{"compound": "SrPd2Cd2", "space_group": "I4/mmm", "method": "r2SCAN", "hyperbolic window width ΔE [eV]": 0.00, "chroma √(a*² + b*²)": 8, "lightness L*": 82, "a* (CIE 1976 L*a*b*)": 1, "CIELAB yellow-blue coordinate b*": 8, "lowest principal plasma energy [eV]": 4.33}
{"compound": "Sr2GaSi3", "space_group": "P-6m2", "method": "r2SCAN", "hyperbolic window width ΔE [eV]": 0.00, "chroma √(a*² + b*²)": 9, "lightness L*": 62, "a* (CIE 1976 L*a*b*)": 8, "CIELAB yellow-blue coordinate b*": -4, "lowest principal plasma energy [eV]": 2.61}